rev-vdW-DF2 run on In2Sn2O5 (P-3m1) finished: conventional cell volume (Z = 1) = 133.8 Å³
DFT (r2SCAN) run on monoclinic AlGaIn2P2Sb2 (Pm) finished: conventional cell volume = 217.4 Å³, number of formula units Z = 1
DFT (LDA) run on Ca2TaSnO6 (P4/mmm) finished: conventional cell volume = 125.7 Å³, number of formula units Z = 1
hybrid DFT (HSE06) run on tetragonal Al4GeMn4Si3 (I4mm) (remark: doubtful) finished: conventional cell volume = 373.9 Å³, number of formula units Z = 2